First-principles data

Formula	Space group	Method	Result
Rb2CuAuS2	C2/m, #12	r²SCAN+rVV10	unit cell volume (12 atoms) 367.7 Å³; volume per atom 30.64 Å³
AsNbSe4	Cmmm, #65	DFT-PBEsol	unit cell volume (Z = 2) 293.8 Å³
bismuth oxide	R-3c, #167	MACE-MPA-0+D3(BJ) (machine-learned potential)	unit cell volume (hexagonal axes, 30 atoms) 491.7 Å³
InSc2N3	P3m1, #156	DFT (LDA)	unit cell volume 85.08 Å³; number of atoms in the cell 6; volume per atom 14.18 Å³
Ca2FePtAs2	Pmc21, #26	DFT-PBE	unit cell volume (Z = 2) 254.3 Å³
TlSe-type InGaSe2	-	PET-MAD-S 1.6 (machine-learned potential)	unit cell volume 418.7 Å³; number of atoms in the cell 16; volume per atom 26.17 Å³
Al3AsSb2	Imm2, #44	DFT-PBEsol	unit cell volume 324.5 Å³; number of formula units Z 2
SnGe4C7	P3m1, #156	vdW-DF3-opt1	unit cell volume 138.2 Å³; number of formula units Z 1
double perovskite MgLa2TiO6	-	DFT (LDA)	unit cell volume 236.7 Å³; number of atoms in the cell 20; volume per atom 11.84 Å³
rock salt aluminum phosphide	-	revPBE+D3(BJ)	unit cell volume (8 atoms) 121.5 Å³
lanthanum orthoantimonate	Pbcn, #60	DFT-r2SCAN	unit cell volume 362.4 Å³; number of formula units Z 4; volume per atom 15.10 Å³
InSbAlAs3	Imm2, #44	revPBE+D4+SOC	unit cell volume 333.4 Å³; number of atoms in the cell 12
IrCu6Zn10	P-31m	DFT-r2SCAN	unit cell volume (Z = 1) 223.7 Å³
InNbO2Te2	P21, #4	DFT-PBEsol	unit cell volume 246.7 Å³; number of atoms in the cell 12; volume per atom 20.56 Å³
Pd3Pb	Pm-3m, #221	HSEsol	unit cell volume (Z = 1) 64.88 Å³
Na2TaAs2	Ibam, #72	DFT-PBEsol	unit cell volume (Z = 4) 506.2 Å³
SrMgOsO4	I4mm	MACE-MPA-0 (machine-learned potential)	unit cell volume 181.1 Å³; number of formula units Z 2
RhGaS	Pmn21	DFT-PBEsol	unit cell volume 94.64 Å³; number of atoms in the cell 6
CsRbCa2Sb2	P4mm, #99	PET-OMat-S (machine-learned potential)	unit cell volume (6 atoms) 257.7 Å³
NdCuO3	R-3c	DFT-HSE06	unit cell volume (hexagonal axes) 333.9 Å³; number of formula units Z 6; volume per atom 11.13 Å³
AuTlO2	P63/mmc, #194	SevenNet-0 (machine-learned potential)	unit cell volume (Z = 2) 137.8 Å³
IrPtGe	F-43m	optB86b-vdW	unit cell volume 194.1 Å³; number of atoms in the cell 12
Cd2SSe	P3m1, #156	DFT-PBEsol	unit cell volume 105.9 Å³; number of atoms in the cell 4
Sr3Sc2O6	I4/mmm, #139	rigid-ion Morse (force field)	unit cell volume (Z = 2) 340.1 Å³